Simulation summary

Compound  Space group  System  Theory  Remark  Result
tetragonal silver manganese fluoride (Ag2MnF6)  P42/mnm  -  r²SCAN+U  -  mean spins with what they induce (Mn) 3 μB
tetragonal intermetallic In9SnBi2  P4/mmm  +0.5% biaxial strain in the (001) plane  r2SCAN meta-GGA  -  volume 28.0 Å³ per atom
trigonal intermetallic Fe5Pb  P-3m1  -  r²SCAN+SOC  -  density of states within about 0.2 eV of the Fermi level 0.498 states/eV per atom; largest spin moment on one atom 2.884 μB; largest orbital moment on one atom, in size 0.079 μB
tetragonal CO5Sr3  I4/mcm  -  r2SCAN meta-GGA  -  density 5.06 g/cm³
orthorhombic BGa2N3  Imm2  at 7.5 GPa  GAM  without LO-TO splitting  highest zone-center phonon frequency 896 cm⁻¹
Ag4Te3Se2  C2/m  -  r²SCAN+rVV10  -  volume 26.6 Å³ per atom
rhombohedral ordered Sn0.375Ge0.375Si0.25  R3m  -  DFT-LDA  -  density of states within about 0.2 eV of the Fermi level 0.160 states/eV per atom
D022 ZrAl3  I4/mmm  -  r2SCAN meta-GGA  -  mean interband ε2 from 800 to 2500 nm 16
Zn3GaAlSe6  R3  Se vacancy, site 3a at 0 0 0.29, in the growth that favours it most  r²SCAN with HSE06 band edges  further charges may be stable  formation energy with Fermi level in mid gap 2.48 eV
monoclinic ordered Mg0.375Cd0.625Te  Pm  bismuth replacing tellurium (site 4 of 8), 1 in 16  r2SCAN meta-GGA  doubtful: the moment doesn't fit the electron count, so bands are partly filled on this k-mesh  net spin moment of the cell 0.778 μB; largest spin moment on one atom 0.239 μB
tetragonal rubidium nickel fluoride (Rb3NiF7)  P4/mbm  -  r²SCAN+U shifted to the HSE06 gap  -  refractive index at long wavelengths 1.59; electronic permittivity 2.53; refractive index at 589 nm 1.62; birefringence at long wavelengths 0.002; birefringence at 589 nm 0.004; Abbe number 21
monoclinic sodium lead mercury fluoride (Na2PbHgF8)  P2/m  -  r2SCAN meta-GGA  -  electron mass (along [101]) 0.65 m_e; electron mass (along b) 1.0 m_e; electron mass (along [10−1]) 1.1 m_e
Sc2Be3C3  P63/mmc  -  r²SCAN+rVV10  -  net magnetic moment 0.00 μB per atom
monoclinic calcium indium fluoride (CaInF5)  C2/c  n-type conduction  r²SCAN+SOC  -  highest power factor over relaxation time (300 K) 3.3 ×10¹⁰ W/(m K² s); highest power factor over relaxation time (600 K) 9.1 ×10¹⁰ W/(m K² s); highest power factor over relaxation time (900 K) 16 ×10¹⁰ W/(m K² s)
trigonal radium calcium americium oxide (Ra3CaAm2O9)  P-3m1  -  r2SCAN meta-GGA  -  electron mass (in the ab plane) 18 m_e
kesterite Cu2ZnSnSe4  I-4  Cu on Zn's site, in the growth that favours it most  r²SCAN with HSE06 band edges  -  formation energy with Fermi level at valence band top (charge 0) 0.58 eV; formation energy with Fermi level at valence band top (charge -1) 0.61 eV
Zn5In  C2/m  -  r2SCAN meta-GGA  -  interband ε2 (3 eV) 11; interband ε2 (5 eV) 1.8
tetragonal potassium calcium magnesium antimonide (K2CaMgSb2)  P-4m2  at 300 K  r²SCAN+rVV10  -  frequency below which heat is carried in 100 nm grains (50%) 48 cm-1; frequency below which heat is carried in 100 nm grains (90%) 123 cm-1
F-43m TiCoSb(110) on P3121 B2O3(01-11)  -  -  r²SCAN+rVV10 with HSE06 band edges  -  valence offset (film less substrate) 4.21 eV; conduction offset (film less substrate) -2.91 eV
monoclinic LaO4Ta  P21/c  neutral tantalum vacancy defect, Ta-rich  r2SCAN meta-GGA  -  formation energy 15.42 eV
AgMg2AlSe4  I-42m  (110) surface  r2SCAN meta-GGA  -  surface energy 0.50 J/m²
triclinic F11OV4  P1  -  r²SCAN+U  -  shear modulus 40.4 GPa; Young's modulus 84.4 GPa; Poisson ratio 0.04; density 3.58 g/cm³; hydrostatic bulk modulus 25.3 GPa; universal anisotropy index 3.6
beta-N4Si3  P63/m  boron–boron defect pair (B(Si)–B(Si))  HSE06 hybrid DFT  shallow levels aren't counted  lowest stable charge -2 e
tetragonal F2OTl4  I-42m  -  r²SCAN+rVV10  -  electron mass (in the ab plane) 0.21 m_e; electron mass (along c) 0.88 m_e
tetragonal intermetallic Sc2CuIn8  P4/mmm  -  r2SCAN meta-GGA  -  bulk modulus 66 GPa
monoclinic calcium arsenide (CaAs2)  P21/m  n-type conduction  r²SCAN+SOC  The undoped crystal's own electrons and holes change the coefficient by 10 μV/K or more up to 10¹⁹ per cm³ at 300 K, up to 10²⁰ at 600 K and up to 10²⁰ at 900 K, and the second set's often at heavier doping and lower temperature too. Those values hang on the overlap, and on giving electrons and holes the same relaxation time. r2SCAN can close a real gap  highest power factor over relaxation time (with a coefficient of at least 100 microvolt per K, 600 K) 39 ×10¹⁰ W/(m K² s)
orthorhombic Cl3Cs2FH2  Fmm2  -  r²SCAN+rVV10  -  energy above hull 23 meV/atom; cohesive energy 3.14 eV/atom; density 3.03 g/cm³
orthorhombic intermetallic Nb2Ru3Pt3  Pmmm  -  r2SCAN meta-GGA  -  states at Fermi level with spin-orbit coupling 0.44 per eV per atom; cohesive energy with spin-orbit coupling 6.34 eV/atom
orthorhombic AsBePSn  I212121  phosphorus vacancy defect  HSE06 hybrid DFT  -  transition level above valence band (+1/0) 0.56 eV; transition level below conduction band (+1/0) 0.82 eV; transition level above valence band (0/-1) 0.87 eV; transition level below conduction band (0/-1) 0.51 eV
cubic magnesium aluminate (100)/tetragonal hafnium oxide (001)  -  -  r²SCAN+rVV10  -  shortest distance across 1.80 Å
trigonal barium magnesium oxide (BaMg2O3)  P-3m1  -  r2SCAN meta-GGA  -  density 5.11 g/cm³; energy above competing phases 339 meV/atom; cohesive energy 4.90 eV/atom
rhombohedral sodium scandium silver chloride (NaScAg2Cl6)  R3  at 6 GPa  HSE06 hybrid DFT  doubtful: two programs disagree under PBEsol  hole mass (harmonic mean over directions) 4.501 m_e